{"compound": "ZnN₆", "space_group": "P2₁/c", "system": "under biaxial strain of +1.5% in the (100) plane", "method": "CHGNet 0.3.0+D3(BJ) (machine-learned potential)", "lowest optical phonon frequency at Γ (imaginary shown as negative) [cm-1]": -37.58}
{"compound": "Cd₃Co₂Ni", "space_group": "P4/mmm", "system": "in the NiCo₂Al₃ lattice", "method": "PET-OMat-S (machine-learned potential)", "lowest optical phonon frequency at Γ (imaginary shown as negative) [cm-1]": 148.7}
{"compound": "AuTa₃", "space_group": "Pm-3n", "system": "in the Hf₃Au lattice", "method": "GGA-PBEsol", "lowest optical phonon frequency at Γ (imaginary shown as negative) [cm-1]": 56.06}
{"compound": "W₇Cr₂V₃", "space_group": "Immm", "system": "under biaxial strain of +3.6% in the (100) plane", "method": "GGA-PBEsol", "lowest optical phonon frequency at Γ (imaginary shown as negative) [cm-1]": 109.0}
{"compound": "Pb₄GeTe₅", "space_group": "I4/mmm", "method": "MACE-MPA-0 (machine-learned potential)", "lowest optical phonon frequency at Γ (imaginary shown as negative) [cm-1]": -109.4}
{"compound": "KHI2", "space_group": "I4/mcm", "method": "PBEsol+D3(BJ)", "lowest optical phonon frequency at Γ (imaginary shown as negative) [cm-1]": 27.94}
{"compound": "Nb₂CuSb₃", "space_group": "P-4m2", "system": "uniaxial strain ε = -0.75% along [001]", "method": "GGA-PBEsol", "lowest optical phonon frequency at Γ (imaginary shown as negative) [cm-1]": 92.21}
{"compound": "NiMg₂N₂", "space_group": "C2/m", "system": "under biaxial strain of +3% in the (001) plane", "method": "r²SCAN", "lowest optical phonon frequency at Γ (imaginary shown as negative) [cm-1]": 138.4}
{"compound": "K₆OTe₂", "space_group": "Fm-3m", "method": "SevenNet-l3i5 (machine-learned potential)", "lowest optical phonon frequency at Γ (imaginary shown as negative) [cm-1]": 22.56}
{"compound": "SnCuHf", "space_group": "P6₃mc", "system": "uniaxially strained by +2% along [1-100], zero transverse strain", "method": "MACE-MPA-0 (machine-learned potential)", "lowest optical phonon frequency at Γ (imaginary shown as negative) [cm-1]": 92.34}
{"compound": "Ca2AuGa3", "space_group": "Cm", "system": "-2.4% uniaxial strain along [001]", "method": "r²SCAN", "lowest optical phonon frequency at Γ (imaginary shown as negative) [cm-1]": 71.73}
{"compound": "MoSnS₄", "space_group": "R3m", "method": "r2SCAN+D3(BJ)", "lowest optical phonon frequency at Γ (imaginary shown as negative) [cm-1]": 11.48}
{"compound": "Ni₈Fe₂Mn", "space_group": "C2/m", "method": "MEAM (force field)", "lowest optical phonon frequency at Γ (imaginary shown as negative) [cm-1]": 143.0}
{"compound": "CsIO₃", "space_group": "R3m", "system": "in the RbIO₃ lattice", "method": "HSE", "lowest optical phonon frequency at Γ (imaginary shown as negative) [cm-1]": 85.76}
{"compound": "Nb₃HfC₄", "space_group": "Pm-3m", "method": "PET-OMat-S (machine-learned potential)", "lowest optical phonon frequency at Γ (imaginary shown as negative) [cm-1]": 172.4}
{"compound": "BaAgSeF", "space_group": "P4/nmm", "system": "+3% uniaxial strain along [100]", "method": "PET-OMAD-S+D3(BJ) (machine-learned potential)", "lowest optical phonon frequency at Γ (imaginary shown as negative) [cm-1]": 53.53}
{"compound": "IrRuZrSc", "space_group": "F-43m", "method": "r²SCAN", "lowest optical phonon frequency at Γ (imaginary shown as negative) [cm-1]": 163.6}
{"compound": "ordered YSe₀.₅S₀.₅", "space_group": "R3m", "method": "GGA-PBEsol", "lowest optical phonon frequency at Γ (imaginary shown as negative) [cm-1]": 143.2}
{"compound": "CaCuSi2", "space_group": "P63/mmc", "method": "SOGGA", "lowest optical phonon frequency at Γ (imaginary shown as negative) [cm-1]": 73.63}
{"compound": "BaRh3B2", "space_group": "P6/mmm", "method": "GGA-PBEsol", "lowest optical phonon frequency at Γ (imaginary shown as negative) [cm-1]": 84.31, "phonon-limited basal-plane resistivity at 300 K [μΩ cm]": 22.11, "phonon resistivity ρph parallel to c at T = 300 K [μΩ cm]": 13.41, "λe-ph": 0.222, "electron mean free path at 300 K [nm]": 11.70}
{"compound": "LaNbSe4", "space_group": "I41/a", "method": "GGA-PBEsol", "lowest optical phonon frequency at Γ (imaginary shown as negative) [cm-1]": 16.00}
{"compound": "RuSrO₄F", "space_group": "C2/m", "system": "in the CaRuO₄F lattice", "method": "r²SCAN", "lowest optical phonon frequency at Γ (imaginary shown as negative) [cm-1]": -399.1}
{"compound": "AlAuRh₂", "space_group": "P4/mmm", "method": "WC", "lowest optical phonon frequency at Γ (imaginary shown as negative) [cm-1]": 68.26}
{"compound": "ordered BaTe₀.₆S₀.₂Se₀.₂", "space_group": "Cm", "system": "sheared by +3.6% between the [001] and [010] axes", "method": "r²SCAN", "lowest optical phonon frequency at Γ (imaginary shown as negative) [cm-1]": 44.85}
{"compound": "Ir3Pt2Ni", "space_group": "C2/m", "method": "GGA-PBEsol", "lowest optical phonon frequency at Γ (imaginary shown as negative) [cm-1]": 94.67}
{"compound": "HgPt₄", "space_group": "R-3m", "method": "PET-OMAD-S (machine-learned potential)", "lowest optical phonon frequency at Γ (imaginary shown as negative) [cm-1]": 36.07}
{"compound": "RbTl₂AsF₆", "space_group": "Fm-3m", "method": "PET-MAD-S 1.6 (machine-learned potential)", "lowest optical phonon frequency at Γ (imaginary shown as negative) [cm-1]": -131.1}
{"compound": "ordered Sc₀.₅Ga₀.₅N", "space_group": "P3m1", "system": "uniaxial strain ε = -1.5% along [1-100]", "method": "r²SCAN", "lowest optical phonon frequency at Γ (imaginary shown as negative) [cm-1]": 145.0}
{"compound": "BiYK₂S₄", "space_group": "P2/m", "system": "uniaxial strain ε = +2.25% along [100]", "method": "HSE", "lowest optical phonon frequency at Γ (imaginary shown as negative) [cm-1]": 47.87}
{"compound": "InBiSb₂S₆", "space_group": "Cm", "system": "external pressure of 4 GPa", "method": "rVV10", "lowest optical phonon frequency at Γ (imaginary shown as negative) [cm-1]": 55.53}
{"compound": "ZrZn₆O₈", "space_group": "Fm-3m", "method": "GGA-PBEsol", "lowest optical phonon frequency at Γ (imaginary shown as negative) [cm-1]": 40.12, "extraordinary minus ordinary refractive index": 0.000}
{"compound": "ordered Pd₃In₁.₅Ga₀.₅Ti", "space_group": "Cmmm", "method": "GGA-PBEsol", "lowest optical phonon frequency at Γ (imaginary shown as negative) [cm-1]": 34.38}